DFT results

Compound, Symmetry, Functional, Remark, Result
NaLaHfSnO6, I-4, PET-OMAD-S (machine-learned potential), -, unit cell volume 261.5 Å³; number of formula units Z 2; volume per atom 13.08 Å³
Na2ZnO2, I4/mmm, PBEsol+D3(BJ), -, volume of the conventional unit cell (10 atoms) 134.8 Å³
Co3Mo3Pt2, Pmm2, PBEsol, -, unit-cell volume (8 atoms) 106.6 Å³; volume per atom 13.32 Å³
Mg3Al3C3N, P3m1, r²SCAN, -, unit cell volume (10 atoms) 114.4 Å³
Ba3Ag2O5, Pbca, r²SCAN, -, unit-cell volume (80 atoms) 1421 Å³
monoclinic GaAlO3, C2/m, r²SCAN, -, unit-cell volume (Z = 4) 196.8 Å³
MoRh6Sn, P4/mmm, PBEsol, -, cell volume 114.5 Å³; number of formula units Z 1; volume per atom 14.32 Å³
alpha-CoI2, P-3m1, r2SCANh, -, conventional cell volume (Z = 1) 99.03 Å³
Ba16RhZr3Ti12O48, R3m, r²SCAN, -, "unit cell volume (hexagonal axes, 240 atoms) 3202 Å³; volume per atom 13.34 Å³"
CaPbTi2O6, Pmm2, SevenNet-l3i5 (machine-learned potential), doubtful: it relaxed to a cell whose proportions differ from the given one's by over 8%, unit cell volume 136.4 Å³; number of atoms in the cell 10; volume per atom 13.64 Å³
Mg3Cd2ZnTe6, P-4m2, HSE06, -, unit cell volume 400.7 Å³; number of atoms in the cell 12
CsYLuF7, Amm2, PBEsol, -, cell volume 341.9 Å³; number of atoms in the cell 20
SrHF, F-43m, PBEsol, -, volume of the conventional unit cell 191.5 Å³; number of atoms in the cell 12; volume per atom 15.96 Å³
TlNpO3(TeO3), P1, r²SCAN, -, unit-cell volume 171.2 Å³; number of formula units Z 1
K2Li2ThO4, C2/m, PET-MAD-S 1.6 (machine-learned potential), -, volume of the unit cell 289.2 Å³; number of atoms in the cell 18
Ga5P4As, I-4m2, GFN1-xTB (tight binding), -, volume of the conventional unit cell 455.4 Å³; number of formula units Z 2; volume per atom 22.77 Å³
TiRuNiAl, P4mm, PET-OMat-S (machine-learned potential), -, volume of the unit cell (4 atoms) 54.22 Å³
C15 YIr2, Fd-3m, PBE, -, unit cell volume 434.8 Å³; number of atoms in the cell 24; volume per atom 18.12 Å³
EuIn2, Imma, r²SCAN, -, unit cell volume 338.3 Å³; number of atoms in the cell 12
SnGeSi2O8, P1, PBE, -, cell volume 209.1 Å³; number of formula units Z 1; volume per atom 17.42 Å³
TiFeO3, Amm2, CHGNet 0.3.0 (machine-learned potential), -, volume of the unit cell 122.4 Å³; number of formula units Z 2
Hf3TiO8, Immm, PBEsol, -, unit cell volume 284.1 Å³; number of formula units Z 2
SrMnO4, P21/c, r2SCAN+U, -, volume of the conventional unit cell (24 atoms) 341.8 Å³; volume per atom 14.24 Å³
RhIn2, P4/mmm, PBEsol, -, cell volume V (3 atoms) 62.24 Å³; volume per atom 20.75 Å³